Calculated properties

We ran HSE06 + SOC on rhombohedral RbPt₂Se₃ in R3̄m, No. 166 and found that its σ/τ at zero doping and T = 900 K is 0.0011 ×10¹⁸ per Ω m s.
We ran r2SCAN on rhombohedral Mg₂ZrCu₉ in R3̄m, No. 166 and found that its optical reflectivity R at 450 nm is 61 %, its optical reflectivity R at 550 nm is 69 %, its optical reflectivity R at 633 nm is 72 % and its optical reflectivity R at 650 nm is 73 %.
When CuInTe2 (I-42d) is measured, the formation enthalpy is -107.1 kJ/mol. When orthorhombic copper indium telluride in Pna2₁, No. 33 is calculated with r2SCAN+rVV10, the heat of formation is -0.32 eV per atom.
We ran r2SCAN+rVV10 on Li2TlBiBr6 in R-3 and found that its heat of formation is -1.19 eV per atom.
We ran N12 on Mo substituting for Cd in Cu2CdSnTe4 in I-42m (1 in 4) (remark: doubtful: the moment doesn't fit the electron count, so bands are partly filled on this k-mesh) and found that its total spin moment per cell is 1.119 μ_B and its maximum atom-resolved spin moment is 0.784 μ_B.
We ran r2SCAN on tetragonal SrCuAlSi₂ in I4̄m2, No. 119 and found that its avg. Im ε_inter for λ from 800 to 2500 nm is 13.
When LiMn2O2(SO4)2 in P1 is calculated with r2SCAN+U, the conduction-band effective mass is 0.74 m_0.
We ran r2SCAN + SOC on monoclinic C₁₃H₂₁NO₃ in P2₁, No. 4 and found that its r2SCAN-calculated gap including spin-orbit effects is 3.60 eV.
When tetragonal HfAgGa₂ in P4/mmm, No. 123 is calculated with r2SCAN, the Vzz at the Ga nucleus is 9.50 ×10²¹ V/m², the electric field gradient asymmetry η at the gallium nucleus is 0.39, the absolute value of the nuclear quadrupole coupling constant of gallium is 39.3 MHz and the frequency of the uppermost Ga NQR line is 20.1 MHz.
When tetragonal Cr₂RuIr₅ in I4/mmm, No. 139 is calculated with TASK (remark: doubtful), the magnetic moment is 0.31 Bohr magnetons per atom.
When melt-quenched amorphous In₁₁Sb₃₄Te₅₅ is calculated with r2SCAN (remark: a learned potential made the glass), the static relative permittivity εr is 41.561.
We ran MACE-MPA-0 (machine-learned potential) on tetragonal In₄AlAs₅ in I4̄, No. 82 and found that its minimum optical phonon frequency ω_min at the Γ point (imaginary modes negative) is 62.59 cm⁻¹.
When trigonal Ga₄In₂PSb₅ in P3m1, No. 156 (-2.4% biaxial strain in the (11-20) plane) is calculated with r2SCAN (remark: without LO-TO splitting), the top zone-centre optical mode is 356 cm⁻¹.
When Fe4Co in C2/m is calculated with r2SCAN, the ρ is 8.14 g/cm³.
When monoclinic Fe₃O₂(PO₄)₂ in P2₁/c, No. 14 is calculated with r2SCAN+U (remark: without LO-TO splitting), the top zone-centre optical mode is 1143 cm⁻¹.
When monoclinic C₆H₈K₂O₈ in P2₁/c, No. 14 is calculated with r2SCAN+rVV10, the nearest-neighbour bond length d(H–O) is 0.99 Å, the nearest-neighbour bond length d(H–C) is 1.09 Å, the nearest-neighbour bond length d(C–O) is 1.26 Å and the nearest-neighbour bond length d(K–O) is 2.63 Å.